Simulation summary

Al2AsSb [P-4m2] by MACE-MPA-0 (machine-learned potential) → unit cell volume 105.4 Å³, number of formula units Z 1, volume per atom 26.35 Å³
Sb2S2Te [R-3m] by r2SCAN+D4 → conventional cell volume (hexagonal axes) 405.4 Å³, number of formula units Z 3
CdK4AsP [R3m] by optB86b-vdW → unit-cell volume (hexagonal axes) 767.8 Å³, number of atoms in the cell 21
ScB6As7 [R3] by HSE → volume of the unit cell (hexagonal axes, Z = 3) 641.5 Å³